At the r2SCAN+rVV10 level, Ag5ICl8 [I-4m2] shows an average Bader charge of Ag of 0.60 e, an average Bader charge of I of 0.95 e and an average Bader charge of Cl of -0.49 e. At the r²SCAN level, the (001) surface of CuGa2AsTe2 [I-4m2] shows a VBM depth below vacuum of 4.66 eV. At the r²SCAN level, rhombohedral MgAu$_4$ZnAl$_2$ [No. 166] shows an Au 5d electron count per atom (filled states) of 9.7, a centroid of the occupied Au 5d PDOS (E$_F$ = 0) of -5.63 eV, a Zn 3d electron count per atom (filled states) of 10, a centroid of the occupied Zn 3d PDOS (E$_F$ = 0) of -8.18 eV, an Al 3p electron count per atom (filled states) of 2.9 and a centroid of the occupied Al 3p PDOS (E$_F$ = 0) of -4.37 eV. At the r2SCAN+U level, monoclinic Li$_2$CoRh$_2$O$_6$ [No. 12] shows an abs(C$_Q$) for Co of 30.2 MHz, a Co NQR frequency ν$_{NQR}$ (highest line) of 6.46 MHz, a principal component of the electric field gradient at the rhodium site of -8.61 ×10²¹ V/m² and a quadrupole asymmetry parameter for rhodium of 0.07.